Simulation summary

formula & symmetry & functional & result \\
\hline
NbInMg$_2$O$_6$ & No. 146 & r²SCAN & 15 component of the elastic stiffness tensor in Voigt notation -5.5 GPa \\
Li2Sn(OH)6 & P21/c & r²SCAN & 46 component of the elastic stiffness tensor in Voigt notation 3.1 GPa \\
C$_2$H$_6$Br$_2$S & No. 14 & r2SCAN+rVV10 & 11 component of the elastic stiffness tensor in Voigt notation 15.9 GPa; 12 component of the elastic stiffness tensor in Voigt notation 8.2 GPa; 13 component of the elastic stiffness tensor in Voigt notation 7.9 GPa; 22 component of the elastic stiffness tensor in Voigt notation 17.7 GPa; 23 component of the elastic stiffness tensor in Voigt notation 9.7 GPa; 33 component of the elastic stiffness tensor in Voigt notation 16.3 GPa \\
Y$_6$As$_5$Se & No. 12 & r²SCAN & 11 component of the elastic stiffness tensor in Voigt notation 155 GPa; 12 component of the elastic stiffness tensor in Voigt notation 39.6 GPa; 13 component of the elastic stiffness tensor in Voigt notation 52.0 GPa; 22 component of the elastic stiffness tensor in Voigt notation 156 GPa; 23 component of the elastic stiffness tensor in Voigt notation 52.7 GPa; 33 component of the elastic stiffness tensor in Voigt notation 143 GPa \\
Ni$_5$Pr$_2$B$_4$ & No. 12 & r²SCAN & 44 component of the elastic stiffness tensor in Voigt notation 67.6 GPa; 55 component of the elastic stiffness tensor in Voigt notation 50.3 GPa; 66 component of the elastic stiffness tensor in Voigt notation 111 GPa; 15 component of the elastic stiffness tensor in Voigt notation 23.3 GPa; 25 component of the elastic stiffness tensor in Voigt notation -9.4 GPa; 35 component of the elastic stiffness tensor in Voigt notation 2.1 GPa \\
La$_6$O$_8$Se & No. 148 & r²SCAN & 11 component of the elastic stiffness tensor in Voigt notation 145 GPa; 12 component of the elastic stiffness tensor in Voigt notation 51.1 GPa; 13 component of the elastic stiffness tensor in Voigt notation 22.9 GPa; 33 component of the elastic stiffness tensor in Voigt notation 71.0 GPa; 44 component of the elastic stiffness tensor in Voigt notation 45.7 GPa; 14 component of the elastic stiffness tensor in Voigt notation 4.4 GPa \\
CuCa$_2$P$_2$ & No. 12 & r²SCAN & 11 component of the elastic stiffness tensor in Voigt notation 116 GPa; 12 component of the elastic stiffness tensor in Voigt notation 23.6 GPa; 13 component of the elastic stiffness tensor in Voigt notation 56.2 GPa; 22 component of the elastic stiffness tensor in Voigt notation 170 GPa; 23 component of the elastic stiffness tensor in Voigt notation 34.8 GPa; 33 component of the elastic stiffness tensor in Voigt notation 118 GPa \\
Ba2Mn2PO3F7 & P21/c & r2SCAN+U & 11 component of the elastic stiffness tensor in Voigt notation 115 GPa; 12 component of the elastic stiffness tensor in Voigt notation 40.9 GPa; 13 component of the elastic stiffness tensor in Voigt notation 50.6 GPa; 22 component of the elastic stiffness tensor in Voigt notation 88.7 GPa; 23 component of the elastic stiffness tensor in Voigt notation 37.9 GPa; 33 component of the elastic stiffness tensor in Voigt notation 69.5 GPa \\
In$_6$PtGe$_2$O$_9$ & No. 225 & r²SCAN & 11 component of the elastic stiffness tensor in Voigt notation 192 GPa; 12 component of the elastic stiffness tensor in Voigt notation 114 GPa; 44 component of the elastic stiffness tensor in Voigt notation 72.2 GPa \\
petalite (AlLiSi$_4$O$_{10}$) & - & r²SCAN & 44 component of the elastic stiffness tensor in Voigt notation 48.1 GPa; 55 component of the elastic stiffness tensor in Voigt notation 46.9 GPa; 66 component of the elastic stiffness tensor in Voigt notation 35.9 GPa; 15 component of the elastic stiffness tensor in Voigt notation -8.7 GPa; 25 component of the elastic stiffness tensor in Voigt notation 4.5 GPa; 35 component of the elastic stiffness tensor in Voigt notation 34.3 GPa \\
PdNi$_2$Mg$_8$ & No. 12 & r²SCAN & 11 component of the elastic stiffness tensor in Voigt notation 93.1 GPa; 12 component of the elastic stiffness tensor in Voigt notation 36.3 GPa; 13 component of the elastic stiffness tensor in Voigt notation 39.0 GPa; 22 component of the elastic stiffness tensor in Voigt notation 97.3 GPa; 23 component of the elastic stiffness tensor in Voigt notation 48.3 GPa; 33 component of the elastic stiffness tensor in Voigt notation 123 GPa \\
GaIrRuSc & No. 47 & r²SCAN & 11 component of the elastic stiffness tensor in Voigt notation 295 GPa; 12 component of the elastic stiffness tensor in Voigt notation 130 GPa; 13 component of the elastic stiffness tensor in Voigt notation 159 GPa; 22 component of the elastic stiffness tensor in Voigt notation 304 GPa; 23 component of the elastic stiffness tensor in Voigt notation 151 GPa; 33 component of the elastic stiffness tensor in Voigt notation 305 GPa \\
W$_3$RbCl$_9$ & No. 147 & r2SCAN+U & 15 component of the elastic stiffness tensor in Voigt notation -2.2 GPa \\
La7Pd3 & P63mc & r²SCAN & 11 component of the elastic stiffness tensor in Voigt notation 58.9 GPa; 12 component of the elastic stiffness tensor in Voigt notation 43.9 GPa; 13 component of the elastic stiffness tensor in Voigt notation 30.3 GPa; 33 component of the elastic stiffness tensor in Voigt notation 60.3 GPa; 44 component of the elastic stiffness tensor in Voigt notation 12.2 GPa \\
FeS$_2$O$_6$ & No. 2 & r2SCAN+U & 24 component of the elastic stiffness tensor in Voigt notation -1.4 GPa; 25 component of the elastic stiffness tensor in Voigt notation 6.2 GPa; 26 component of the elastic stiffness tensor in Voigt notation 6.3 GPa; 34 component of the elastic stiffness tensor in Voigt notation -3.7 GPa; 35 component of the elastic stiffness tensor in Voigt notation 6.3 GPa; 36 component of the elastic stiffness tensor in Voigt notation -0.6 GPa \\
Sn$_4$Zn$_4$Ba$_3$ & No. 71 & r²SCAN & 44 component of the elastic stiffness tensor in Voigt notation 29.4 GPa; 55 component of the elastic stiffness tensor in Voigt notation 33.2 GPa; 66 component of the elastic stiffness tensor in Voigt notation 28.3 GPa \\
WSrF$_5$ & No. 15 & r2SCAN+U & 44 component of the elastic stiffness tensor in Voigt notation 22.6 GPa; 55 component of the elastic stiffness tensor in Voigt notation 47.8 GPa; 66 component of the elastic stiffness tensor in Voigt notation 8.1 GPa; 15 component of the elastic stiffness tensor in Voigt notation 56.2 GPa; 25 component of the elastic stiffness tensor in Voigt notation -20.5 GPa; 35 component of the elastic stiffness tensor in Voigt notation -21.9 GPa \\
Sn$_3$SeS$_3$ & No. 11 & r2SCAN+rVV10 & 44 component of the elastic stiffness tensor in Voigt notation 13.1 GPa; 55 component of the elastic stiffness tensor in Voigt notation 17.8 GPa; 66 component of the elastic stiffness tensor in Voigt notation 21.0 GPa; 15 component of the elastic stiffness tensor in Voigt notation 4.5 GPa; 25 component of the elastic stiffness tensor in Voigt notation -0.7 GPa; 35 component of the elastic stiffness tensor in Voigt notation 6.2 GPa \\
YCa$_2$SbO$_6$ & No. 7 & r²SCAN & 11 component of the elastic stiffness tensor in Voigt notation 232 GPa; 12 component of the elastic stiffness tensor in Voigt notation 98.4 GPa; 13 component of the elastic stiffness tensor in Voigt notation 83.1 GPa; 22 component of the elastic stiffness tensor in Voigt notation 270 GPa; 23 component of the elastic stiffness tensor in Voigt notation 86.5 GPa; 33 component of the elastic stiffness tensor in Voigt notation 202 GPa \\
NbRh3Zn2 & Cmmm & r²SCAN & 44 component of the elastic stiffness tensor in Voigt notation 96.9 GPa; 55 component of the elastic stiffness tensor in Voigt notation 93.2 GPa; 66 component of the elastic stiffness tensor in Voigt notation 42.7 GPa \\
Pd$_2$Zr$_3$Si$_4$ & No. 12 & r²SCAN & 44 component of the elastic stiffness tensor in Voigt notation 82.2 GPa; 55 component of the elastic stiffness tensor in Voigt notation 73.8 GPa; 66 component of the elastic stiffness tensor in Voigt notation 96.8 GPa; 15 component of the elastic stiffness tensor in Voigt notation -27.0 GPa; 25 component of the elastic stiffness tensor in Voigt notation -1.8 GPa; 35 component of the elastic stiffness tensor in Voigt notation -7.1 GPa \\
Cr$_2$Cu$_3$CaSb$_2$O$_{12}$ & No. 201 & r2SCAN+U & 11 component of the elastic stiffness tensor in Voigt notation 391 GPa; 12 component of the elastic stiffness tensor in Voigt notation 120 GPa; 44 component of the elastic stiffness tensor in Voigt notation 98.8 GPa \\
TaS$_3$ & No. 11 & r2SCAN+rVV10 & 46 component of the elastic stiffness tensor in Voigt notation 24.5 GPa \\
α-HIO$_3$ & - & r2SCAN+rVV10 and r2SCAN & 44 component of the elastic stiffness tensor in Voigt notation 22.2 GPa; 55 component of the elastic stiffness tensor in Voigt notation 26.1 GPa; 66 component of the elastic stiffness tensor in Voigt notation 19.3 GPa \\
PdYF$_5$ & No. 2 & r²SCAN & 11 component of the elastic stiffness tensor in Voigt notation 159 GPa; 12 component of the elastic stiffness tensor in Voigt notation 1.1 GPa; 13 component of the elastic stiffness tensor in Voigt notation 7.5 GPa; 22 component of the elastic stiffness tensor in Voigt notation 26.8 GPa; 23 component of the elastic stiffness tensor in Voigt notation 17.1 GPa; 33 component of the elastic stiffness tensor in Voigt notation 62.3 GPa \\
CuPtF6 & P-1 & r²SCAN & 45 component of the elastic stiffness tensor in Voigt notation -18.9 GPa; 46 component of the elastic stiffness tensor in Voigt notation -14.6 GPa; 56 component of the elastic stiffness tensor in Voigt notation 18.5 GPa \\
Ba3CaMg4 & P4/mmm & r²SCAN & 11 component of the elastic stiffness tensor in Voigt notation 25.7 GPa; 12 component of the elastic stiffness tensor in Voigt notation 14.4 GPa; 13 component of the elastic stiffness tensor in Voigt notation 14.1 GPa; 33 component of the elastic stiffness tensor in Voigt notation 28.0 GPa; 44 component of the elastic stiffness tensor in Voigt notation 17.6 GPa; 66 component of the elastic stiffness tensor in Voigt notation 21.1 GPa \\
Ta$_3$Zr$_2$Si$_4$ & No. 14 & r²SCAN & 44 component of the elastic stiffness tensor in Voigt notation 117 GPa; 55 component of the elastic stiffness tensor in Voigt notation 114 GPa; 66 component of the elastic stiffness tensor in Voigt notation 144 GPa; 15 component of the elastic stiffness tensor in Voigt notation 3.6 GPa; 25 component of the elastic stiffness tensor in Voigt notation 1.1 GPa; 35 component of the elastic stiffness tensor in Voigt notation 0.5 GPa \\
Pt$_4$PdRu & No. 123 & r²SCAN & 11 component of the elastic stiffness tensor in Voigt notation 422 GPa; 12 component of the elastic stiffness tensor in Voigt notation 171 GPa; 13 component of the elastic stiffness tensor in Voigt notation 213 GPa; 33 component of the elastic stiffness tensor in Voigt notation 351 GPa; 44 component of the elastic stiffness tensor in Voigt notation 96.5 GPa; 66 component of the elastic stiffness tensor in Voigt notation 83.2 GPa \\
BaGeSi & No. 47 & r²SCAN & 44 component of the elastic stiffness tensor in Voigt notation 19.1 GPa; 55 component of the elastic stiffness tensor in Voigt notation 12.2 GPa; 66 component of the elastic stiffness tensor in Voigt notation 36.5 GPa \\
SnZn$_4$Ag & No. 216 & r²SCAN & 11 component of the elastic stiffness tensor in Voigt notation 81.1 GPa; 12 component of the elastic stiffness tensor in Voigt notation 75.0 GPa; 44 component of the elastic stiffness tensor in Voigt notation 13.0 GPa \\
CuY$_2$S$_4$ & No. 14 & r²SCAN & 44 component of the elastic stiffness tensor in Voigt notation 19.2 GPa; 55 component of the elastic stiffness tensor in Voigt notation 20.0 GPa; 66 component of the elastic stiffness tensor in Voigt notation 36.3 GPa; 15 component of the elastic stiffness tensor in Voigt notation 0.0 GPa; 25 component of the elastic stiffness tensor in Voigt notation 15.4 GPa; 35 component of the elastic stiffness tensor in Voigt notation 14.2 GPa \\